Computed values

## Cl1 F3 K2 Pd1 (Amm2)
DFT-HSE06 results
calculated lowest direct bandgap: 3.33 eV

## TiMoS5 (Pmn21)
rev-vdW-DF2 results
volume: 19 Å^3/atom

## L10 PdAu (P4/mmm)
DFT-r2SCAN results
calculated VBM–CBM gap: 0.0 eV

## C1 Gd4 N2 Se1 (P2<sub>1</sub>/m)
DFT-r2SCAN results
calculated density: 8.63 g/cm3
cohesive energy of the solid: 5.97 eV per atom
total DOS at the Fermi energy: 0.067 per eV per atom

## I2 La1 (P-3m1)
r²SCAN+rVV10 results
calculated VBM–CBM gap: 0.0 eV
measured: I2 La1 (I4/mmm): band gap 0 eV (metallic, no gap)

## 1T-Lu<sub>2</sub>CCl<sub>2</sub>
r²SCAN+D4 results
calculated density: 7.05 g/cm3
ΔE vs. competing phases: -51 meV atom⁻¹

## Li2 O9 Si4 (R3)
r²SCAN+rVV10 results
calculated density: 2.17 g/cm3
ΔE vs. competing phases: 54 meV atom⁻¹
cohesive energy of the solid: 6.10 eV per atom

## Cs2 Pb3 S4 (Ibam)
DFT-PBE results
calculated density: 4.84 g/cm3
ΔE vs. competing phases: -6 meV atom⁻¹
cohesive energy of the solid: 3.21 eV per atom

## Bi2TiO5 (I4mm)
r²SCAN+rVV10 results
calculated density: 6.76 g/cm3
cohesive energy of the solid: 4.98 eV per atom

## Ca2 O8 Zr3 (C2/m)
DFT-r2SCAN results
calculated density: 4.30 g/cm3
ΔE vs. competing phases: 59 meV atom⁻¹
cohesive energy of the solid: 6.95 eV per atom

## Ba2 O1 S3 Sn1 (Ama2)
G₀W₀@r²SCAN, before the exciton results
calculated G0W0 band gap without excitonic effects: 4.47 eV

## Cl2 Hg3 (Pa-3)
r²SCAN+rVV10 results
volume: 34 Å^3/atom